First-principles data

According to SevenNet-l3i5 (machine-learned potential), cubic BaSnO3 (Pm-3m) has a unit cell volume (5 atoms) of 73.43 Å³.